Computed values

Compound; Symmetry; Method; Result
Mg2Sn2SrZn2; R-3m, No. 166; r2SCAN meta-GGA; "interband imaginary permittivity ε″ at 3 eV 20; interband imaginary permittivity ε″ at 5 eV 2.6"
Ba2SrAg6; P6/mmm; r2SCAN meta-GGA; "interband imaginary permittivity ε″ at 3 eV 5.0; interband imaginary permittivity ε″ at 5 eV 3.4"
CaGe2Pt2; P4/nmm, No. 129; r2SCAN meta-GGA; "interband imaginary permittivity ε″ at 3 eV 6.5; interband imaginary permittivity ε″ at 5 eV 6.8"
In12Sn6Bi; R-3m; r2SCAN meta-GGA; "interband imaginary permittivity ε″ at 0.5 eV 209; interband imaginary permittivity ε″ at 0.75 eV 134; interband imaginary permittivity ε″ at 1 eV 81; interband imaginary permittivity ε″ at 1.25 eV 60; interband imaginary permittivity ε″ at 1.5 eV 45; interband imaginary permittivity ε″ at 2 eV 23"
GeIr2SiY; P4/nmm, No. 129; r2SCAN meta-GGA; "interband imaginary permittivity ε″ at 0.5 eV 39; interband imaginary permittivity ε″ at 0.75 eV 29; interband imaginary permittivity ε″ at 1 eV 28; interband imaginary permittivity ε″ at 1.25 eV 34; interband imaginary permittivity ε″ at 1.5 eV 24; interband imaginary permittivity ε″ at 2 eV 16"
Ba2In4Pd3Rh; P-4m2, No. 115; r2SCAN meta-GGA; "interband imaginary permittivity ε″ at 3 eV 6.5; interband imaginary permittivity ε″ at 5 eV 3.9"
BiIn4Te2; C2/m, No. 12; r²SCAN+rVV10; "interband imaginary permittivity ε″ at 3 eV 14; interband imaginary permittivity ε″ at 5 eV 6.4"
Al3PtY2; R-3m, No. 166; r2SCAN meta-GGA; "interband imaginary permittivity ε″ at 3 eV 9.0; interband imaginary permittivity ε″ at 5 eV 11"
Mg8NiPt2; Immm, No. 71; r2SCAN meta-GGA; "interband imaginary permittivity ε″ at 3 eV 9.1; interband imaginary permittivity ε″ at 5 eV 3.1"
Cu4Sn12Sr; Im-3, No. 204; r2SCAN meta-GGA; "interband imaginary permittivity ε″ at 0.5 eV 97; interband imaginary permittivity ε″ at 0.75 eV 86; interband imaginary permittivity ε″ at 1 eV 72; interband imaginary permittivity ε″ at 1.25 eV 64; interband imaginary permittivity ε″ at 1.5 eV 53; interband imaginary permittivity ε″ at 2 eV 25"
La2Y2Pt3; I213; r2SCAN meta-GGA; "interband imaginary permittivity ε″ at 0.5 eV 64; interband imaginary permittivity ε″ at 0.75 eV 60; interband imaginary permittivity ε″ at 1 eV 44; interband imaginary permittivity ε″ at 1.25 eV 31; interband imaginary permittivity ε″ at 1.5 eV 29; interband imaginary permittivity ε″ at 2 eV 15"
Ca2Ni2Zn; Immm, No. 71; r2SCAN meta-GGA; "interband imaginary permittivity ε″ at 3 eV 9.0; interband imaginary permittivity ε″ at 5 eV 3.0"
SbSc2Se; R-3m, No. 166; r2SCAN meta-GGA; "interband imaginary permittivity ε″ at 3 eV 10; interband imaginary permittivity ε″ at 5 eV 7.5"
La2MgNi4Sn3; P-4m2, No. 115; r2SCAN meta-GGA; "interband imaginary permittivity ε″ at 3 eV 8.6; interband imaginary permittivity ε″ at 5 eV 7.7"
CMgScZr2; P4/mmm, No. 123; r2SCAN meta-GGA; "interband imaginary permittivity ε″ at 3 eV 12; interband imaginary permittivity ε″ at 5 eV 8.6"
Fe3Co; I4/mmm; r2SCAN meta-GGA; "interband imaginary permittivity ε″ at 0.5 eV 40; interband imaginary permittivity ε″ at 0.75 eV 31; interband imaginary permittivity ε″ at 1 eV 22; interband imaginary permittivity ε″ at 1.25 eV 22; interband imaginary permittivity ε″ at 1.5 eV 23; interband imaginary permittivity ε″ at 2 eV 20"